SrCaHg6 (#187) / PBEsol, quasi-harmonic to first order, at constant pressure, with the electrons' part, if any / Cp at room temperature (PBEsol): 212.8 J/(mol K)
zinc-blende CdS (F-43m) / DFT-PBEsol / average linear CTE at room temperature: 3.745 ×10⁻⁶ K⁻¹ / Grüneisen constant γ at room temperature: 0.449 / constant-pressure heat capacity (Cp) at room temperature: 46.32 J/(mol K) / S_298.15: 72.48 J/(mol K) [measured: CdS (P63mc): Grüneisen parameter = 0.61 (298 K), heat capacity = 48.68 J/(mol K) (298.15 K), standard entropy = 17 cal/(mol K) (298.16 K); CdS (phase not stated): linear thermal expansion coefficient = 4.2 10⁻⁶/K (polycrystal, 300 K, pressed)]
Li4NbSe2Cl3 (R3m) / r2SCAN+rVV10, harmonic / ω_upper/ω_lower of the lowest phonon gap (r2SCAN, 1 if none): 1 / DFT-r2SCAN zero point energy: 38.5 meV per atom / vibrational entropy S_vib at 298 K (r2SCAN): 279 J/(mol K)
NaSiBO4 (#173) / a learned potential, harmonic, at constant volume, on a structure that the potential relaxed and DFT didn't / harmonic heat capacity at 298 K by a learned potential: 103.6 J/(mol K)
AlB2-type vanadium diboride (VB2) / DFT-PBEsol / S_298.15: 30.66 J/(mol K) [measured: standard entropy = 30.12 J/(mol K) (298.15 K)]
rutile germania (GeO2) (#136) / DFT-PBEsol / lowest zone-center optical phonon frequency (negative if imaginary): 150.7 1/cm / average linear CTE at room temperature: 5.463 ×10⁻⁶ K⁻¹ / linear thermal expansion coefficient perpendicular to the c axis at room temperature: 6.876 ×10⁻⁶ K⁻¹ / linear thermal expansivity along c at room temperature: 2.637 ×10⁻⁶ K⁻¹ / Grüneisen constant γ at room temperature: 1.196 / constant-pressure heat capacity (Cp) at room temperature: 52.35 J/(mol K) [measured: linear thermal expansion coefficient = 4.51 10⁻⁶/K (tetragonal, 300 K, directional average), linear thermal expansion coefficient = 7.01 10⁻⁶/K (tetragonal, in the basal plane, 300 K), linear thermal expansion coefficient = 1.61 10⁻⁶/K (tetragonal, along c, 300 K), Grüneisen parameter = 1.166 (rutile, 293 K, thermal, from Hill average bulk modulus, ultrasonic pulse), heat capacity = 50.166 J/(mol K) (tetragonal, 298 K)]
Ca2LuAgSe4 (Cmmm), element: Ag / r2SCAN+rVV10, harmonic / ω_upper/ω_lower of the lowest phonon gap (r2SCAN, 1 if none): 1 / DFT-r2SCAN zero point energy: 24.2 meV per atom / vibrational entropy S_vib at 298 K (r2SCAN): 328.0 J/(mol K) / harmonic heat capacity CV at 298 K (r2SCAN): 192.0 J/(mol K) / Ag phonon band center from r2SCAN: 35 1/cm / RMS displacement of Ag along one axis at 298 K (r2SCAN): 0.256 angstrom
In2PAs (#115) / DFT-PBEsol / lowest zone-center optical phonon frequency (negative if imaginary): 55.48 1/cm / average linear CTE at room temperature: 4.639 ×10⁻⁶ K⁻¹ / Grüneisen constant γ at room temperature: 0.591 / constant-pressure heat capacity (Cp) at room temperature: 93.12 J/(mol K) / S_298.15: 143.00 J/(mol K)